YAcO2S (P4mm)
functional: r2SCAN shifted to the HSE06 gap
direct absorption edge (α = 1 μm⁻¹): 4.60 eV
computed E_onset − E_g: 0.16 eV
direct absorption edge (α = 10 μm⁻¹): 5.04 eV
α_dir(589 nm): 0.00 per μm
maximum theoretical PV efficiency for a 0.5-micrometer-thick absorber (direct absorption only): 0.0 %

CH2N5Rb (Pnma)
functional: r2SCAN+rVV10 shifted to the HSE06 gap
direct absorption edge (α = 1 μm⁻¹): 5.59 eV
computed E_onset − E_g: 0.05 eV
direct absorption edge (α = 10 μm⁻¹): 5.65 eV
α_dir(589 nm): 0.00 per μm
maximum theoretical PV efficiency for a 0.5-micrometer-thick absorber (direct absorption only): 0.0 %

C2H6NaO3PSe (P2_1/c)
functional: r2SCAN+rVV10 shifted to the HSE06 gap
direct absorption edge (α = 1 μm⁻¹): 5.36 eV
computed E_onset − E_g: 0.20 eV
direct absorption edge (α = 10 μm⁻¹): 6.62 eV
α_dir(589 nm): 0.00 per μm
maximum theoretical PV efficiency for a 0.5-micrometer-thick absorber (direct absorption only): 0.0 %

CsRb2AlS3 (C2/m)
functional: r2SCAN+rVV10 shifted to the HSE06 gap
direct absorption edge (α = 1 μm⁻¹): 4.35 eV
computed E_onset − E_g: 0.49 eV
direct absorption edge (α = 10 μm⁻¹): 4.63 eV
α_dir(589 nm): 0.00 per μm
maximum theoretical PV efficiency for a 0.5-micrometer-thick absorber (direct absorption only): 0.0 %

tetragonal BiFeO3
functional: r2SCAN+U shifted to the HSE06 gap
direct absorption edge (α = 1 μm⁻¹): 3.48 eV
computed E_onset − E_g: 0.74 eV
direct absorption edge (α = 10 μm⁻¹): 3.92 eV
α_dir(589 nm): 0.00 per μm
maximum theoretical PV efficiency for a 0.5-micrometer-thick absorber (direct absorption only): 1.1 %

C9H12N2O7S (P-1)
functional: r2SCAN+rVV10 shifted to the HSE06 gap
direct absorption edge (α = 1 μm⁻¹): 4.30 eV
computed E_onset − E_g: 0.25 eV
direct absorption edge (α = 10 μm⁻¹): 4.34 eV
α_dir(589 nm): 0.00 per μm
maximum theoretical PV efficiency for a 0.5-micrometer-thick absorber (direct absorption only): 0.0 %

Rb3Ac2PuSe6 (C2/m)
functional: r2SCAN+rVV10 shifted to the HSE06 gap
direct absorption edge (α = 1 μm⁻¹): 3.19 eV
computed E_onset − E_g: 0.52 eV
direct absorption edge (α = 10 μm⁻¹): 4.29 eV
α_dir(589 nm): 0.00 per μm
maximum theoretical PV efficiency for a 0.5-micrometer-thick absorber (direct absorption only): 1.3 %

KIO2F2 (Pca2_1)
functional: r2SCAN shifted to the HSE06 gap
direct absorption edge (α = 1 μm⁻¹): 5.75 eV
computed E_onset − E_g: 0.04 eV
direct absorption edge (α = 10 μm⁻¹): 5.81 eV
α_dir(589 nm): 0.00 per μm
maximum theoretical PV efficiency for a 0.5-micrometer-thick absorber (direct absorption only): 0.0 %

SrPtWO6 (P312)
functional: r2SCAN shifted to the HSE06 gap + spin-orbit coupling
direct absorption edge (α = 1 μm⁻¹): 3.37 eV
computed E_onset − E_g: 0.22 eV
direct absorption edge (α = 10 μm⁻¹): 3.69 eV
α_dir(589 nm): 0.00 per μm
maximum theoretical PV efficiency for a 0.5-micrometer-thick absorber (direct absorption only): 1.9 %

Ge2S5 (P-1)
functional: r2SCAN+rVV10 shifted to the HSE06 gap
direct absorption edge (α = 1 μm⁻¹): 3.19 eV
computed E_onset − E_g: 0.21 eV
direct absorption edge (α = 10 μm⁻¹): 3.55 eV
α_dir(589 nm): 0.00 per μm
maximum theoretical PV efficiency for a 0.5-micrometer-thick absorber (direct absorption only): 2.7 %

C10H12O2 (P-1)
functional: r2SCAN+rVV10 shifted to the HSE06 gap
direct absorption edge (α = 1 μm⁻¹): 6.65 eV
computed E_onset − E_g: 0.26 eV
direct absorption edge (α = 10 μm⁻¹): 6.86 eV
α_dir(589 nm): 0.00 per μm
maximum theoretical PV efficiency for a 0.5-micrometer-thick absorber (direct absorption only): 0.0 %

KAg2AsCl6 (R3)
functional: r2SCAN+rVV10 shifted to the HSE06 gap
direct absorption edge (α = 1 μm⁻¹): 3.99 eV
computed E_onset − E_g: 0.03 eV
direct absorption edge (α = 10 μm⁻¹): 4.28 eV
α_dir(589 nm): 0.00 per μm
maximum theoretical PV efficiency for a 0.5-micrometer-thick absorber (direct absorption only): 0.0 %

C5H6Cl2HgI2N2 (P-1)
functional: r2SCAN+rVV10 shifted to the HSE06 gap
direct absorption edge (α = 1 μm⁻¹): 4.22 eV
computed E_onset − E_g: 0.10 eV
direct absorption edge (α = 10 μm⁻¹): 4.32 eV
α_dir(589 nm): 0.00 per μm
maximum theoretical PV efficiency for a 0.5-micrometer-thick absorber (direct absorption only): 0.0 %

CH4NaO7P2Sm (P2_1/c)
functional: r2SCAN+rVV10 shifted to the HSE06 gap
remark: 4f levels left out
direct absorption edge (α = 1 μm⁻¹): 7.63 eV
computed E_onset − E_g: 0.36 eV
direct absorption edge (α = 10 μm⁻¹): 8.17 eV
α_dir(589 nm): 0.00 per μm
maximum theoretical PV efficiency for a 0.5-micrometer-thick absorber (direct absorption only): 0.0 %

C15H16N2 (P-1)
functional: r2SCAN+rVV10 shifted to the HSE06 gap
direct absorption edge (α = 1 μm⁻¹): 3.92 eV
computed E_onset − E_g: 0.20 eV
direct absorption edge (α = 10 μm⁻¹): 3.94 eV
α_dir(589 nm): 0.00 per μm
maximum theoretical PV efficiency for a 0.5-micrometer-thick absorber (direct absorption only): 0.1 %

Ca2FeTaO6 (P2_1/m)
functional: r2SCAN+U shifted to the HSE06 gap
direct absorption edge (α = 1 μm⁻¹): 3.78 eV
computed E_onset − E_g: 0.34 eV
α_dir(589 nm): 0.00 per μm
maximum theoretical PV efficiency for a 0.5-micrometer-thick absorber (direct absorption only): 0.5 %

LiCa2Br5 (Cmcm)
functional: r2SCAN+rVV10 shifted to the HSE06 gap
direct absorption edge (α = 1 μm⁻¹): 6.05 eV
computed E_onset − E_g: 0.37 eV
direct absorption edge (α = 10 μm⁻¹): 6.23 eV
α_dir(589 nm): 0.00 per μm
maximum theoretical PV efficiency for a 0.5-micrometer-thick absorber (direct absorption only): 0.0 %

Ag2ZrF8 (P-3m1)
functional: r2SCAN shifted to the HSE06 gap
direct absorption edge (α = 1 μm⁻¹): 2.79 eV
computed E_onset − E_g: 0.01 eV
direct absorption edge (α = 10 μm⁻¹): 2.79 eV
α_dir(589 nm): 0.00 per μm
maximum theoretical PV efficiency for a 0.5-micrometer-thick absorber (direct absorption only): 7.3 %

RbKPaBr6 (P-31c)
functional: r2SCAN+rVV10 shifted to the HSE06 gap
direct absorption edge (α = 1 μm⁻¹): 4.78 eV
computed E_onset − E_g: 1.37 eV
direct absorption edge (α = 10 μm⁻¹): 5.86 eV
α_dir(589 nm): 0.00 per μm
maximum theoretical PV efficiency for a 0.5-micrometer-thick absorber (direct absorption only): 0.1 %

NaTlBeCl4 (P2_1/m)
functional: r2SCAN shifted to the HSE06 gap + spin-orbit coupling
direct absorption edge (α = 1 μm⁻¹): 5.29 eV
computed E_onset − E_g: 0.23 eV
direct absorption edge (α = 10 μm⁻¹): 5.46 eV
α_dir(589 nm): 0.00 per μm
maximum theoretical PV efficiency for a 0.5-micrometer-thick absorber (direct absorption only): 0.0 %

tetragonal YTaO4 (I4_1/a)
functional: r2SCAN shifted to the HSE06 gap
direct absorption edge (α = 1 μm⁻¹): 6.38 eV
computed E_onset − E_g: 0.29 eV
direct absorption edge (α = 10 μm⁻¹): 6.46 eV
α_dir(589 nm): 0.00 per μm
maximum theoretical PV efficiency for a 0.5-micrometer-thick absorber (direct absorption only): 0.0 %

C11H15N3O3S (P-1)
functional: r2SCAN+rVV10 shifted to the HSE06 gap
direct absorption edge (α = 1 μm⁻¹): 4.24 eV
computed E_onset − E_g: 0.18 eV
direct absorption edge (α = 10 μm⁻¹): 4.24 eV
α_dir(589 nm): 0.00 per μm
maximum theoretical PV efficiency for a 0.5-micrometer-thick absorber (direct absorption only): 0.0 %

C20H12N6O2 (P2_1/c)
functional: r2SCAN+rVV10 shifted to the HSE06 gap
direct absorption edge (α = 1 μm⁻¹): 3.13 eV
computed E_onset − E_g: 0.01 eV
direct absorption edge (α = 10 μm⁻¹): 3.16 eV
α_dir(589 nm): 0.00 per μm
maximum theoretical PV efficiency for a 0.5-micrometer-thick absorber (direct absorption only): 3.2 %

Rb4AuCl3 (Cmmm)
functional: r2SCAN+rVV10 shifted to the HSE06 gap
direct absorption edge (α = 1 μm⁻¹): 3.98 eV
computed E_onset − E_g: 0.00 eV
direct absorption edge (α = 10 μm⁻¹): 4.04 eV
α_dir(589 nm): 0.00 per μm
maximum theoretical PV efficiency for a 0.5-micrometer-thick absorber (direct absorption only): 0.0 %

NaZn2GaO4 (I-42m)
functional: r2SCAN shifted to the HSE06 gap
direct absorption edge (α = 1 μm⁻¹): 3.39 eV
computed E_onset − E_g: 0.04 eV
direct absorption edge (α = 10 μm⁻¹): 4.05 eV
α_dir(589 nm): 0.00 per μm
maximum theoretical PV efficiency for a 0.5-micrometer-thick absorber (direct absorption only): 1.7 %

Rb4H3Cl (Cmmm)
functional: r2SCAN+rVV10 shifted to the HSE06 gap
direct absorption edge (α = 1 μm⁻¹): 4.27 eV
computed E_onset − E_g: 0.03 eV
direct absorption edge (α = 10 μm⁻¹): 4.68 eV
α_dir(589 nm): 0.00 per μm
maximum theoretical PV efficiency for a 0.5-micrometer-thick absorber (direct absorption only): 0.0 %

CrTa2O5N (C2/m)
functional: r2SCAN+U shifted to the HSE06 gap
direct absorption edge (α = 1 μm⁻¹): 3.56 eV
computed E_onset − E_g: 0.42 eV
direct absorption edge (α = 10 μm⁻¹): 3.82 eV
α_dir(589 nm): 0.00 per μm
maximum theoretical PV efficiency for a 0.5-micrometer-thick absorber (direct absorption only): 1.1 %

Ba3AlS4Br (Pnma)
functional: r2SCAN+rVV10 shifted to the HSE06 gap
direct absorption edge (α = 1 μm⁻¹): 4.58 eV
computed E_onset − E_g: 0.46 eV
direct absorption edge (α = 10 μm⁻¹): 4.86 eV
α_dir(589 nm): 0.00 per μm
maximum theoretical PV efficiency for a 0.5-micrometer-thick absorber (direct absorption only): 0.0 %

Mg3MnH7 (P6_3/mmc)
functional: r2SCAN shifted to the HSE06 gap
direct absorption edge (α = 1 μm⁻¹): 3.64 eV
computed E_onset − E_g: 0.19 eV
direct absorption edge (α = 10 μm⁻¹): 4.01 eV
α_dir(589 nm): 0.00 per μm
maximum theoretical PV efficiency for a 0.5-micrometer-thick absorber (direct absorption only): 0.8 %

C5H7N5O2S (P2_1/c)
functional: r2SCAN+rVV10 shifted to the HSE06 gap
direct absorption edge (α = 1 μm⁻¹): 4.15 eV
computed E_onset − E_g: 0.02 eV
direct absorption edge (α = 10 μm⁻¹): 4.15 eV
α_dir(589 nm): 0.00 per μm
maximum theoretical PV efficiency for a 0.5-micrometer-thick absorber (direct absorption only): 0.0 %

C6H6CuN8O4 (P2_1/c)
functional: r2SCAN+rVV10 shifted to the HSE06 gap
direct absorption edge (α = 1 μm⁻¹): 4.75 eV
computed E_onset − E_g: 0.51 eV
direct absorption edge (α = 10 μm⁻¹): 5.50 eV
α_dir(589 nm): 0.00 per μm
maximum theoretical PV efficiency for a 0.5-micrometer-thick absorber (direct absorption only): 0.0 %

columbite-type ZnV2O6
functional: r2SCAN shifted to the HSE06 gap
direct absorption edge (α = 1 μm⁻¹): 3.54 eV
computed E_onset − E_g: 0.03 eV
direct absorption edge (α = 10 μm⁻¹): 3.64 eV
α_dir(589 nm): 0.00 per μm
maximum theoretical PV efficiency for a 0.5-micrometer-thick absorber (direct absorption only): 1.1 %